RbHgBiBrCl5 (P1)
functional: r²SCAN
unit cell volume: 316.2 Å³
number of atoms in the cell: 9
volume per atom: 35.13 Å³